Simulation summary

Crystal; Symmetry; System; Functional; Remark; Computed E_g [eV]
TiP2O7; P21/c; -; HSE06; -; 4.43
BaHfSeS2; P4/mmm; -; HSE06; -; 1.26
orthorhombic Al2InN3; Cmc21, #36; -; r2SCANh; -; 3.49
cubic CoNbPb; F-43m, #216; lattice parameters set to NbIrPb values; TASK; -; 0.61
tetragonal AlFe4; I4/m, #87; -; r2SCAN; -; 0.00
Sb1.75In0.25S3; Pnma; random alloy; HSE06; The cell didn't keep the structure that is given, since its atoms moved up to 1.0 Å from their sites, so its values are those of a distorted form; 2.09
trigonal Cs2I6LiSc; P-3m1, #164; -; r2SCAN+rVV10; -; 2.48
trigonal P2Pd2U; P-3m1, #164; -; HSE06; -; 0.00
LiLa2NbO6; P21/c; +3% shear strain between [001] and [010]; r2SCAN+rVV10; -; 3.93
In3Al2PSb4; R3m; (11-20) surface, 8.8 Å film; HSE06; -; 1.49
rhombohedral Br2ErH; R3m, #160; -; r2SCAN+rVV10; 4f levels left out; 4.11
hexagonal InRbS4Y2; P-6m2, #187; (11-20) plane strained biaxially by +1%; HSE06; -; 2.40